Formula & Space group & Case & Method & avg. in-plane stress (+ = tension) [GPa] \\
\hline
LaCoGe & P4/nmm & -1.5% biaxial strain in the (001) plane & rVV10 & -1.908 \\
Sb2InSn & P4/mmm & -3% biaxial strain in the (001) plane & r2SCAN+D3(BJ) & -5.909 \\